r2SCAN+rVV10 run on triclinic AlP₃N₃HBr₄Cl₆ (P-1) finished: energy of formation = -0.85 eV per atom
r2SCAN+rVV10 and PBEsol+U run on triclinic Li₂TlPdBr₆ (P-1) finished: strongest infrared line = 191 cm-1, strongest infrared line's intensity = 420 km/mol, total infrared intensity = 1630 km/mol, highest polar longitudinal frequency = 295 cm-1
r²SCAN run on Ti6NiGa2 (P-62m) finished: elastic constant (C11) = 230 GPa, elastic constant (C12) = 86.6 GPa, elastic constant (C13) = 80.9 GPa, elastic constant (C33) = 200 GPa, elastic constant (C44) = 78.7 GPa
r²SCAN run on tetragonal Pd₉AuIn₂ (P4/mmm) finished: unscreened plasma energy of free electrons = 4.03 eV, least unscreened plasma energy over polarisations = 3.86 eV, plasmonic quality −ε1/ε2 at 633 nm = 0.54, sunlight absorbed by an opaque piece = 33 %, daylight through a 10 nm film = 28 %, width of hyperbolic range = 0.00 eV
r2SCAN+rVV10 run on monoclinic MgSn₅Te₆ (C2/m), (1 3 1)-oriented surface, Te-terminated, with MgSn₅Te₄ beneath finished: tensile surface stress averaged over directions = -0.1 N/m
r²SCAN run on monoclinic Ba₂PbWO₆ (C2/m) finished: energy above hull = 62 meV/atom, cohesive energy = 5.74 eV/atom, density = 7.83 g/cm³, formation energy with spin-orbit coupling = -2.511 eV/atom
r2SCAN+rVV10 run on trigonal Tl₆SeS₂ (P31m) finished: energy of formation = -0.42 eV per atom
HSE06+SOC run on orthorhombic K₄P₃ (Cmcm) finished: undoped Seebeck coefficient (c, 300 K) = 35 μV/K, undoped Seebeck coefficient (c, 600 K) = 74 μV/K, undoped Seebeck coefficient (c, 900 K) = 96 μV/K